Q: What does r2SCAN with HSE06 band edges give for β-Ga₂O₃(010) contacted by TiNiGa (remark: this method failed its lab check)?
A: The n-type barrier height is 0.03 eV and the p-type barrier height is 4.15 eV.

Q: What does r2SCAN with HSE06 band edges give for NiSi on GaSb(001) (remark: this method failed a lab check: a barrier's change between two contacts on one III–V crystal; this method failed a lab check: a barrier's change between two nitrides or other such compounds on Si or Ge)?
A: The n-type barrier height is 0.455 eV and the p-type barrier height is 0.0821 eV.

Q: What does r2SCAN with HSE06 band edges give for InAlP₂(001) contacted by Cu (remark: this method failed a lab check: a barrier's change between two contacts on one III–V crystal; this method failed a lab check: a barrier's change between two nitrides or other such compounds on Si or Ge)?
A: The n-type barrier height is 1.05 eV and the p-type barrier height is 1.18 eV.

Q: What does r²SCAN give for Se_Si at the NiSi(212)/Si(001) interface (1.69×10¹⁴ per cm²) (remark: an idealized interface; this method failed its lab check)?
A: The n-type Schottky barrier ΦBn is 0.30 eV and the p-type Schottky barrier height is 0.48 eV.

Task: estimate the r2SCAN with HSE06 band edges result for HfZn2 on 3C-SiC(110) (remark: this method failed its lab check).
Answer: n-type barrier height 0.85 eV and p-type barrier height 1.38 eV

Task: estimate the r2SCAN with HSE06 band edges result for GaAs(110) contacted by Mg (remark: this method failed a lab check: a barrier's change between two contacts on one III–V crystal; this method failed a lab check: a barrier's change between two nitrides or other such compounds on Si or Ge).
Answer: n-type barrier height 0.53 eV and p-type barrier height 0.69 eV
Experiment gives Mg on GaAs a Schottky barrier for electrons of 0.62 eV (n-type, I-V) and a Schottky barrier for holes of 0.55 eV (single crystal, (100) face, p-type, I-V).

Task: estimate the r2SCAN+rVV10 with HSE06 band edges result for Pt(111) bonded to MgCO₃(10−14).
Answer: n-type barrier height 3.73 eV

Task: estimate the r2SCAN+rVV10 with HSE06 band edges result for a LaPt₂(110) (Fd-3m)/AlP(110) (F-43m) Schottky contact (remark: this method failed a lab check: a barrier's change between two metals on one substrate).
Answer: n-type barrier height 0.77 eV and p-type barrier height 1.49 eV

Task: estimate the r2SCAN+rVV10 with HSE06 band edges result for an Ag(110) (Fm-3m)/Ba₃P₄(010) (Fdd2) Schottky contact (remark: this method failed a lab check: a barrier's change between two metals on one substrate).
Answer: n-type barrier height 0.361 eV and p-type barrier height 0.709 eV

Q: What does r2SCAN+rVV10 with HSE06 band edges give for I41/amd Sn(110) on Pnma Sb2Se3(100) (remark: this method failed a lab check: a barrier's change between two metals on one substrate)?
A: The n-type barrier height is 0.17 eV and the p-type barrier height is 1.17 eV.

Task: estimate the r2SCAN with HSE06 band edges result for c-BN(001) contacted by Ti₃Ga (remark: this method failed its lab check).
Answer: n-type barrier height 2.80 eV and p-type barrier height 2.98 eV

Task: estimate the r2SCAN+rVV10 with HSE06 band edges result for monolayer GaSe on Tl(10-10) (remark: this method failed a lab check: a barrier's change between two contacts, against spectra).
Answer: n-type barrier height 0.519 eV and p-type barrier height 2.47 eV

Q: What does r2SCAN+rVV10 with HSE06 band edges give for an Au(111) (Fm-3m)/BP(110) (F-43m) Schottky contact, coincidence cell 2 (remark: this method failed a lab check: a barrier's change between two metals on one substrate)?
A: The n-type barrier height is 1.13 eV and the p-type barrier height is 0.820 eV.
Measurements on Au on BP find a Schottky barrier for holes of 0.87 eV (300 K, p-type).

Q: What does r2SCAN+rVV10 with HSE06 band edges give for monolayer GeSe on NbS2 (remark: this method failed a lab check: a barrier's change between two contacts, against spectra)?
A: The n-type barrier height is 1.859 eV and the p-type barrier height is 0.012 eV.

Q: What does r2SCAN with HSE06 band edges give for 6H-SiC(000-1) contacted by Mg (remark: this method failed its lab check)?
A: The n-type barrier height is 0.88 eV and the p-type barrier height is 2.03 eV.
Experiment gives Mg on SiC (6H) a Schottky barrier for electrons of 0.33 eV ((000-1) face, n-type, C-face, as-deposited contact).

Task: estimate the r2SCAN+rVV10 with HSE06 band edges result for a W(110) (Im-3m)/As₂SO₆(001) (P2₁2₁2) Schottky contact, coincidence cell 2 (remark: this method failed a lab check: a barrier's change between two metals on one substrate).
Answer: n-type barrier height 2.88 eV and p-type barrier height 2.84 eV

Task: estimate the r2SCAN+rVV10 with HSE06 band edges result for a CoSi₂(111) (Fm-3m)/Al₅C₃N(0001) (P6₃/mmc) Schottky contact (remark: this method failed a lab check: a barrier's change between two metals on one substrate).
Answer: n-type barrier height 0.897 eV and p-type barrier height 1.40 eV

Q: What does r2SCAN with hybrid band edges give for amorphous La0.6Si0.4O1.7 on 4H-SiC (remark: a learned potential made the glass; this method failed a lab check: barrier for electrons)?
A: The conduction band offset (CBO, La₀.₆Si₀.₄O₁.₇ minus 4H-SiC) is 1.641 eV.

Task: estimate the r2SCAN+rVV10 with HSE06 band edges result for a Nb₅B₆(010) (Cmmm)/La₂GeI₂(0001) (R-3m) Schottky contact (remark: this method failed a lab check: a barrier's change between two metals on one substrate).
Answer: n-type barrier height -0.09 eV and p-type barrier height 0.73 eV

Q: What does r2SCAN+rVV10 with HSE06 band edges give for P63/mmc V2AlC(0001) on Cm ScAl3N4(010) [wurtzite (11-20)] (remark: this method failed a lab check: a barrier's change between two metals on one substrate)?
A: The n-type barrier height is 1.37 eV and the p-type barrier height is 3.67 eV.

Task: estimate the r2SCAN+rVV10 with HSE06 band edges result for P4/mmm FePt(101) on C2/c SrGa4O7(100) (remark: this method failed a lab check: a barrier's change between two metals on one substrate).
Answer: n-type barrier height 1.54 eV and p-type barrier height 2.83 eV

Q: What does r2SCAN with hybrid band edges give for the a-Y₂O₃–AlGaAs₂ interface (remark: a learned potential made the glass; this method failed its lab check)?
A: The conduction band offset (CBO, Y₂O₃ minus AlGaAs₂) is 1.066 eV and the valence band offset (VBO, barrier for holes from AlGaAs₂ into Y₂O₃) is 2.662 eV.

Task: estimate the r2SCAN with hybrid band edges result for the a-Al₀.₇Mg₀.₃O₁.₃₅–GaN interface (remark: a learned potential made the glass; this method failed a lab check: barrier for electrons).
Answer: conduction band offset (CBO, Al₀.₇Mg₀.₃O₁.₃₅ minus GaN) 1.977 eV

Task: estimate the r2SCAN+rVV10 with HSE06 band edges result for a BaNb₄O₆(001) (P4/mmm)/LaN(100) (Fm-3m) Schottky contact (remark: this method failed a lab check: a barrier's change between two metals on one substrate).
Answer: n-type barrier height -0.31 eV and p-type barrier height 0.96 eV